Crystal & Symmetry & Theory & Daylight through a 10 nm film [%] & Width of hyperbolic range [eV] & Mean interband ε2 from 800 to 2500 nm \\
\hline
Ac2AgOsO8 & P-1 & r2SCAN meta-GGA & 43 & 0.64 & 1.3 \\
TaS3 & C2/m & r²SCAN+rVV10 & 59 & 0.63 & 2.3 \\
Hf3Zr3NbN8 & R-3m & r2SCAN meta-GGA & 82 & 0.00 & 20 \\
Ca2AgAu & P21/m & r2SCAN meta-GGA & 41 & 0.00 & 27 \\
Sc2AgAu2 & P4/mbm & r2SCAN meta-GGA & 35 & 0.00 & 33 \\
Y5ON4 & Immm & r2SCAN meta-GGA & 94 & 0.00 & 2.8 \\
Y3N2S & P63/mmc & r2SCAN meta-GGA & 81 & 0.85 & 7.9 \\
CaCuSi & I41md & r2SCAN meta-GGA & 37 & 0.00 & 15 \\
In & R-3m & r2SCAN meta-GGA & 11 & 0.00 & 15 \\
SrAgSi & I-4m2 & r2SCAN meta-GGA & 38 & 0.00 & 29 \\
Sc3S4 & Cmmm & r2SCAN meta-GGA & 88 & 0.11 & 0.32 \\
Rb2AgCl2F2 & I4/mmm & r2SCAN meta-GGA & 86 & 0.33 & 1.6 \\
CaAu2Zn3 & P6/mmm & r2SCAN meta-GGA & 35 & 0.00 & 66 \\
CaLaZn4 & Immm & r2SCAN meta-GGA & 38 & 0.00 & 51 \\
Ni3Cu & Cmmm & r2SCAN meta-GGA & 23 & 0.00 & 34 \\
SrCaN & R3m & r²SCAN+rVV10 & 64 & 0.92 & 0.02 \\
Ag2MgCl5 & C2/m & r²SCAN+rVV10 & 84 & 1.49 & 0.72 \\
Y6Ge2BiTe3 & C2/m & r²SCAN+rVV10 & 40 & 0.00 & 3.2 \\
Sr5Ag3 & I4/mcm & r2SCAN meta-GGA & 52 & 0.00 & 35 \\
Y2Cu2Se & R-3m & r2SCAN meta-GGA & 69 & 0.00 & 29 \\